According to r2SCAN meta-GGA, Hf10Ti20N39F [Amm2] (no spin) has a formation energy of -1.8 eV/atom. According to r2SCAN with HSE06's shift, amorphous Sb60Te40 (remark: a learned potential made the glass; this method failed a lab check: Tauc gap, between like materials) has a theoretical Tauc band gap of 0.448 eV. According to PET-MAD-S 1.6 (machine-learned potential), LaAgAs [P6₃/mmc] has a bulk elastic modulus of 69 GPa. According to r2SCAN+rVV10, the (110) surface of Ga2Te5 [I4/m] (ending in half a plane of Te over Te and Te, from the bulk band edges) has a surface ionization energy of 5.2 eV. At the r2SCAN meta-GGA level, BaRh2Zn5 [Immm] shows an imaginary part of the dielectric constant due to interband transitions at 3 eV of 6.3 and an imaginary part of the dielectric constant due to interband transitions at 5 eV of 5.4. At the HSE06 hybrid DFT level, AgAl3As2Se2 [P-4m2] shows a theoretical direct gap E_g^dir of 2.07 eV and a theoretical band gap with SOC of 2.00 eV. According to PET-OMat-S (machine-learned potential), CoCu₄Ag₄ [I4/mmm] (remark: not the ground state) has an elastic stiffness c44 of 55.09 GPa, a ν_H of 0.385, a longitudinal wave speed c_L in a polycrystal of 3.923 km/s, a transverse acoustic velocity v_T in polycrystalline form of 1.694 km/s and an elastic-constant Debye temperature T_D of 233.8 K. According to r2SCAN + spin-orbit coupling, conduction electrons in alpha-Na₂PtO₃ has a largest ratio of power factor to scattering time at 300 K of 10 ×10¹⁰ W/(m K² s), a largest ratio of power factor to scattering time at 600 K of 19 ×10¹⁰ W/(m K² s) and a largest ratio of power factor to scattering time at 900 K of 24 ×10¹⁰ W/(m K² s). According to r2SCAN meta-GGA, V6Mo5Ir [Immm] has an imaginary part of the dielectric constant due to interband transitions at 3 eV of 25 and an imaginary part of the dielectric constant due to interband transitions at 5 eV of 13. At the r2SCAN meta-GGA level, MgRu₂Si [Cmcm] shows a principal component of the electric field gradient at the magnesium site of -0.62 ×10²¹ V/m², an EFG asymmetry parameter η at the Mg site of 0.95, an unsigned quadrupole coupling constant (QCC) of Mg of 2.96 MHz, a highest-frequency Mg NQR line of 0.791 MHz, a principal component of the electric field gradient at the ruthenium site of 1.19 ×10²¹ V/m² and an EFG asymmetry parameter η at the Ru site of 0.23. According to HSE06 hybrid DFT, RuIrGaSi [F-43m] has a theoretical energy band gap of 0.0 eV. According to r2SCAN+rVV10 with HSE06 band edges, O on Cl's site in alpha-BeCl2 [Ibam] (in the growth that favours it most) has a charge-state +1 formation energy (E_F at the VB maximum) of 1.88 eV, a charge-state 0 formation energy (E_F at the VB maximum) of 3.21 eV and a charge-state -1 formation energy (E_F at the VB maximum) of 5.82 eV. According to r2SCAN meta-GGA, Li₂MoO₃(TeO₃) [P2₁/c] (at a temperature of 300 K) has a lattice thermal conductivity along the a axis within a single 100 nm grain of 2.3 W/m-K, a phonon thermal conductivity in the b direction inside one 100 nm grain of 1.5 W/m-K and an intragrain lattice thermal conductivity along c for a grain size of 100 nm of 1.8 W/m-K. At the r2SCAN + spin-orbit coupling level, conduction electrons in FePTe [P2₁/c] (remark: The undoped crystal's own electrons and holes change the coefficient by 10 μV/K or more up to 10¹⁹ per cm³ at 900 K, and the second set's often at heavier doping and lower temperature too. Those values hang on the gap, and on giving electrons and holes the same relaxation time. r2SCAN usually makes a gap too narrow) shows a S (900 K, doping 1e+18 cm⁻³) of -397 μV K⁻¹, a S (900 K, doping 1e+19 cm⁻³) of -610 μV K⁻¹, a S (900 K, doping 1e+20 cm⁻³) of -460 μV K⁻¹ and a S (900 K, doping 1e+21 cm⁻³) of -263 μV K⁻¹. At the r2SCAN+rVV10 level, K2ThCl6 [C2/c] shows a formation energy of -2.5 eV/atom. At the r2SCAN+rVV10 level, Sr₅Sb₃ [P6₃/mcm] (remark: may be too low, without LO-TO splitting) shows a phonon cut-off frequency ν_max of 168 1/cm.